Simulation summary

formula & symmetry & case & theory & remark & result \\
\hline
NaCl-type KBr & - & free holes & r²SCAN+SOC & - & maximum S²σ/τ at 300 K 10 ×10¹⁰ W/(m K² s); maximum S²σ/τ at 600 K 25 ×10¹⁰ W/(m K² s); maximum S²σ/τ at 900 K 32 ×10¹⁰ W/(m K² s) \\
WRe2S2Se4 & Cm & - & LDA & doubtful: it includes the strain energy of another functional's geometry & E$_{form}$ -0.46 eV per atom \\
SnGaHf$_{4}$N$_{2}$ & P$\bar{6}$m2 & - & r2SCAN & - & hafnium 5d occupation number per atom 2.8; occupied Hf 5d band centre relative to E$_{F}$ -3.35 eV; gallium 4s occupation number per atom 1.1; occupied Ga 4s band centre relative to E$_{F}$ -6.56 eV; gallium 4p occupation number per atom 2.2; occupied Ga 4p band centre relative to E$_{F}$ -2.86 eV \\
chalcopyrite InAgS$_{2}$ & I$\bar{4}$2d & +4.5% shear strain between [100] and [001] & optB88-vdW & - & strain energy 2.886 meV per atom; shear stress 0.812 GPa \\
Zn$_{2}$LaGe$_{2}$ & C2/m & - & MACE-MPA-0 (machine-learned potential) & - & E$_{form}$ -0.49 eV per atom \\
junction between Al$_{x}$Ga$_{1-x}$N (x = 0.375) and Al$_{x}$Ga$_{1-x}$N (x = 0.5625) on AlN(0001) & - & - & HSE06+SOC & this method failed a lab check: barrier for holes & valence band offset E$_{v}$(first layer) − E$_{v}$(second layer) 0.169 eV \\
AuAg$_{2}$Pd & F$\bar{4}$3m & - & r2SCAN & - & real part of the relative permittivity at 633 nm -6.8; imaginary part of the dielectric constant at a wavelength of 633 nm 11 \\
Zn$_{3}$HgCd$_{2}$Se$_{6}$ & Cm & - & PBEsol & - & calculated largest energy gap near the Fermi level 0.444 eV; calculated occupied-unoccupied gap 0.444 eV \\
Al$_{5}$RuFe$_{4}$ & P4/mmm & - & r2SCAN & - & bulk modulus B 147 GPa \\
Zr3Ru4Zn & R-3m & - & r2SCAN & - & mean imaginary part of the interband dielectric function from 800 to 2500 nm 38 \\
CoPO$_{4}$ & P2$_{1}$ & - & r²SCAN+U & - & E(VB) − E(VB−1) in the spin channel of the valence-band maximum 0.00 eV \\
NaMnGe2O6 & C2/c & - & r²SCAN+SOC & - & magnetic anisotropy constant K 1.00 MJ/m³; magnetic anisotropy ΔE 0.73 meV per magnetic atom; anisotropy field 6.3 T; κ (magnetic hardness) 2.80; upper bound on (BH)_max 32 kJ/m³; spin-only saturation magnetization μ₀M_s 0.40 T \\
Lu$_{2}$CBr$_{2}$ & R$\bar{3}$m & - & r²SCAN+rVV10 & - & average volume per atom 21.9 Å³ per atom \\
MnWTa$_{2}$ & P4/mmm & - & r2SCAN & without LO-TO splitting & top zone-centre optical mode 282 1/cm \\
Ca2Ir4GaGe3 & P-4m2 & - & r2SCAN & - & plasma frequency 3.98 eV; RMS Fermi velocity 5.30 ×10⁵ m/s; resistivity–mean free path product (ρλ) 17.2 ×10⁻¹⁶ Ω m²; lowest free-carrier plasma energy 2.86 eV; largest principal plasma frequency 4.44 eV; product of resistivity and electron mean free path along the most favourable axis 14.0 ×10⁻¹⁶ Ω m² \\
YSc$_{5}$N$_{6}$ & P2/m & - & PBEsol & - & calculated band-gap energy 0.00 eV \\
In7AlAs8 & F-43m & - & r²SCAN+rVV10 & - & Bader partial charge averaged over In sites 0.84 e; Bader partial charge averaged over Al sites 2.03 e; Bader partial charge averaged over As sites -0.99 e \\
Al$_{6}$MgLi & Fm$\bar{3}$m & spin-orbit: if heavy & r²SCAN with the coupling to phonons & - & Sommerfeld coefficient γ (r2SCAN, SOC-corrected where applicable) 9.71 mJ/(mol K²) \\
Mg5Ga4Al & P4/mmm & - & r2SCAN & - & bulk modulus B 56 GPa \\
Cd$_{2}$SrO$_{3}$ & Immm & - & r2SCAN & - & E$_{form}$ -1.76 eV per atom \\
NiEuF$_{5}$ & C2/c & - & r²SCAN+U & - & europium 5d occupation number per atom 0.9; barycentre of the filled part of the Eu 5d band referenced to the valence band edge E$_{v}$ -3.71 eV; europium 4f occupation number per atom 6.1; barycentre of the filled part of the Eu 4f band referenced to the valence band edge E$_{v}$ -0.74 eV; nickel 3d occupation number per atom 8.1; barycentre of the filled part of the Ni 3d band referenced to the valence band edge E$_{v}$ -1.87 eV \\
UNa$_{5}$O$_{5}$ & C2/m & - & HSE06 & - & calculated band-gap energy 2.91 eV \\
NiTeO$_{4}$ & Imma & at 300 K & r²SCAN+U & - & median v$_{g}$ of heat-carrying phonons along the κ$_{max}$ direction 3.7 km/s; τ$_{median}$ of heat carriers along the axis of largest κ 17 ps \\
Fe$_{2}$YB$_{6}$ & Immm & - & r2SCAN & - & DOS at the Fermi level 0.23 per eV per atom \\
VCsS$_{2}$ & C2/c & - & r²SCAN+rVV10 & - & NN V–S separation 2.23 angstrom; NN Cs–S separation 3.57 angstrom \\
Nb12Cu3Pb & Fm-3 & - & rVV10 & - & average volume per atom 17.8 Å³ per atom \\
Ir$_{2}$Se$_{3}$ & R$\bar{3}$c & - & r2SCAN & - & NN Ir–Se separation 2.48 angstrom \\
ordered Cd$_{0.5}$Zn$_{0.5}$S & P$\bar{4}$m2 & vacancy on the zinc sublattice & r²SCAN with HSE06 band edges & further charges may be stable & ε(2+/0) − E$_{v}$ 0.54 eV; E$_{c}$ − ε(2+/0) 2.01 eV; ε(-/2-) − E$_{v}$ 1.16 eV; E$_{c}$ − ε(-/2-) 1.38 eV \\
CuCoAlO4 & P4_122 & - & r²SCAN+U & may be too low, without LO-TO splitting & highest lattice vibrational frequency 708 1/cm \\
In$_{3}$AuY$_{8}$ & P6$_{3}$mc & - & r2SCAN & - & indium 5p occupation number per atom 2.6; occupied In 5p band centre relative to E$_{F}$ -1.87 eV \\
amorphous Si56B25Ge10Li9 oxide & - & - & r²SCAN+rVV10 & a learned potential made the glass & phonon heat capacity C$_{v}$(100 K) in the harmonic approximation 0.274 kJ/(kg K); phonon heat capacity C$_{v}$(150 K) in the harmonic approximation 0.420 kJ/(kg K); phonon heat capacity C$_{v}$(200 K) in the harmonic approximation 0.544 kJ/(kg K); phonon heat capacity C$_{v}$(250 K) in the harmonic approximation 0.650 kJ/(kg K); phonon heat capacity C$_{v}$(300 K) in the harmonic approximation 0.739 kJ/(kg K); phonon heat capacity C$_{v}$(400 K) in the harmonic approximation 0.878 kJ/(kg K) \\
AgY$_{2}$Ge$_{2}$ & P4/mbm & - & r2SCAN & - & reflectance at 450 nm 44 %; reflectance at 550 nm 42 %; reflectance at 633 nm 41 %; reflectance at 650 nm 40 % \\